First-principles data

[r2SCAN meta-GGA] ScCuGa (space group Pnma): minimum copper–gallium bond distance d_min = 2.42 angstrom, minimum scandium–copper bond distance d_min = 2.86 angstrom
[r2SCAN meta-GGA] type-II clathrate RbNa2Ge17: closest Ge–Ge contact distance = 2.49 angstrom, minimum sodium–germanium bond distance d_min = 3.36 angstrom, minimum rubidium–germanium bond distance d_min = 4.15 angstrom